DFT results

Task: estimate the HISS result for a neutral H interstitial in Y2Pt2Pd4B [I4/mmm] (36-atom cell).
Answer: electronic DOS in a window of about ±0.4 eV centered on the Fermi energy 0.290 states/eV per atom

Q: What does r2SCAN meta-GGA give for Rh2B [Pnma]?
A: The median phonon energy weighted by contribution to the resistivity at 77 K is 11 meV.